{"compound": "HfTiSnPtSe8", "space_group": "P2/m", "method": "r2SCAN+D3(BJ)", "DOS within ~0.4 eV of EF [states/eV per atom]": 0.250, "largest normal-mode wavenumber at the simulation cell's Brillouin-zone center [cm^-1]": 291.2}
{"compound": "NaCeSnCl6", "space_group": "P-31c", "method": "HSE06", "theoretical minimum direct band gap [eV]": 4.40}
{"compound": "In5GaAs2Sb4", "space_group": "Cm", "system": "under biaxial strain of +0.5% in the (010) plane", "method": "r2SCAN", "cell length a [angstrom]": 19.56, "b [angstrom]": 4.476, "c [angstrom]": 9.028, "crystal density [g cm⁻³]": 5.530, "average nearest-neighbour interatomic distance [angstrom]": 2.682, "shortest center-to-vertex distance in the As coordination polyhedron [angstrom]": 2.501}
{"compound": "Sr3Ga3Ge2TaO14", "space_group": "P321", "system": "electrons", "method": "r2SCAN+SOC", "absolute Seebeck coefficient S(T = 900 K) at doping level N = 1e+18 cm⁻³ [μV K⁻¹]": -544, "absolute Seebeck coefficient S(T = 900 K) at doping level N = 1e+19 cm⁻³ [μV K⁻¹]": -347, "absolute Seebeck coefficient S(T = 900 K) at doping level N = 1e+20 cm⁻³ [μV K⁻¹]": -165, "absolute Seebeck coefficient S(T = 900 K) at doping level N = 1e+21 cm⁻³ [μV K⁻¹]": -38}
{"compound": "La2Cu3Ga5", "space_group": "P-4m2", "method": "r2SCAN", "electronic DOS at the Fermi energy [per eV per atom]": 0.39}
{"compound": "BaRuGe2", "space_group": "P21/m", "method": "r2SCAN", "absorption cross section per unit volume of a small sphere in water from 400 to 700 nm [μm²/μm³]": 18, "absorption cross section per unit volume of a small sphere in water from 700 to 1350 nm [μm²/μm³]": 6.9}
{"compound": "Sc2PbZrO6", "space_group": "R3", "system": "neutral Pb interstitial, 30-atom cell", "method": "HSE06", "theoretical largest eigenvalue gap in the neighborhood of the Fermi level [eV]": 1.001, "theoretical electronic gap between occupied and empty levels [eV]": 0.778}
{"compound": "interface of AlAsP (P content 93.75%) with AlGaP (Al content 18.75%) (substrate: AlAs0.0625P0.9375(001))", "method": "HSE06+SOC", "CBM of the second layer relative to the first layer [eV]": 0.429, "VBM of the first layer relative to the second layer [eV]": -0.463, "theoretical bandgap of the first layer [eV]": 2.207, "theoretical bandgap of the second layer [eV]": 2.172}